DFT results

We ran r2SCAN on Ag1 Cu1 F6 Na2 (P21/c) and found that its unit cell volume (Z = 2) is 251.6 Å³ and its volume per atom is 12.58 Å³.

When Cd1 In2 O4 (P-42m) is calculated with HSE06, the unit cell volume is 122.7 Å³ and the number of formula units Z is 1.

We ran r²SCAN+rVV10 on Nb2Se2IBr (Imm2) and found that its unit cell volume is 599.8 Å³ and its number of atoms in the cell is 24.

When Ga1 In2 La1 O6 (R3) is calculated with r²SCAN+rVV10, the unit cell volume (hexagonal axes) is 374.8 Å³ and the number of formula units Z is 3.

When Ag2 Pd1 Ti1 (Pmmn) is calculated with PBEsol, the unit cell volume (Z = 2) is 125.6 Å³ and the volume per atom is 15.70 Å³.

We ran rVV10 on S5 Se3 Ta4 (Cm) and found that its unit cell volume is 505.5 Å³ and its number of atoms in the cell is 24.

We ran non-SCC DFTB (tight binding) on alpha-quartz SiO2 and found that its unit cell volume (9 atoms) is 110.7 Å³.

When C2H18CdN2O12S2 (P-1) is calculated with rVV10, the unit cell volume is 335.9 Å³ and the number of formula units Z is 1.

When Pb4SnSe4Te (R3m) is calculated with PET-OMat-S (machine-learned potential), the unit cell volume (hexagonal axes, Z = 3) is 919.1 Å³.

When Ca4 N4 Ti1 (P-1) is calculated with HSE06+D3, the unit cell volume (18 atoms) is 269.3 Å³.

We ran BLYP on C3 N6 Sc1 Y1 (Cm) and found that its unit cell volume (22 atoms) is 276.4 Å³ and its volume per atom is 12.56 Å³.

We ran r2SCAN on TaNb2W (P2/m) and found that its unit cell volume (Z = 1) is 69.48 Å³.

When Ba2 Ga3 Si1 (Fmmm) is calculated with r2SCAN, the unit cell volume (Z = 8) is 1337 Å³.

When Al6 As2 P1 Sb3 (P31m) is calculated with r2SCAN, the unit cell volume (12 atoms) is 307.3 Å³.

When P1 Te2 Ti2 (P-3m1) is calculated with r²SCAN+rVV10, the unit cell volume is 111.3 Å³ and the number of atoms in the cell is 5.

When Pt2 Rh1 Zn4 (I4/mmm) is calculated with PET-OMat-S (machine-learned potential) (remark: doubtful: it relaxed to a cell whose proportions differ from the given one's by over 8%), the unit cell volume is 220.7 Å³, the number of formula units Z is 2 and the volume per atom is 15.76 Å³.

We ran r²SCAN+U on O9 Sn1 V3 (Cc) and found that its unit cell volume is 840.8 Å³ and its number of formula units Z is 4.

We ran PET-OMAD-S (machine-learned potential) on Sb2 Ti5 Zn1 (I4/mcm) and found that its unit cell volume (Z = 4) is 547.2 Å³.

We ran PBE+D3(BJ) on ZrWSe2Te2 (P3m1) and found that its unit cell volume (6 atoms) is 143.3 Å³.

When TaTi3Si3Ge (Pmm2) is calculated with PET-MAD-S 1.6 (machine-learned potential), the unit cell volume (Z = 1) is 121.0 Å³.

When Si1 Te3 Tl1 (P-31m) is calculated with r²SCAN+rVV10, the unit cell volume is 315.4 Å³ and the number of atoms in the cell is 10.

When As6 Mg4 P1 V1 (Cm) is calculated with PBEsol+U, the unit cell volume is 591.6 Å³ and the number of atoms in the cell is 24.

We ran r²SCAN+rVV10 on Al2 As4 W1 (Pmn21) and found that its unit cell volume is 1482 Å³ and its number of atoms in the cell is 70.

We ran PBE on Cs2 Cu1 S4 V1 (Fddd) and found that its unit cell volume is 1956 Å³ and its number of formula units Z is 8.

We ran PBEsol on Ga2 In1 Sb3 (P3m1) and found that its unit cell volume is 183.7 Å³, its number of atoms in the cell is 6 and its volume per atom is 30.61 Å³.

We ran r2SCAN on F5 K3 Rb2 (C2/m) and found that its unit cell volume is 411.4 Å³ and its number of atoms in the cell is 20.

When La5Au (P4/mmm) is calculated with SevenNet-l3i5 (machine-learned potential), the unit cell volume (6 atoms) is 205.6 Å³.

When ZnAl2S2TeSe (P1) is calculated with r2SCAN, the unit cell volume (7 atoms) is 169.4 Å³.

We ran r2SCAN on Cu1 Ge4 Zr2 (Cmcm) and found that its unit cell volume (28 atoms) is 482.2 Å³.

We ran LDA on Ir1 Si1 Ti1 (Pnma) and found that its unit cell volume is 168.1 Å³, its number of formula units Z is 4 and its volume per atom is 14.01 Å³.

When Ag1 In1 Zr2 (Cmmm) is calculated with HSE03, the unit cell volume is 167.0 Å³ and the number of formula units Z is 2.

When As4 B1 Ga2 In1 (P3m1) is calculated with PBE, the unit cell volume is 181.0 Å³ and the number of atoms in the cell is 8.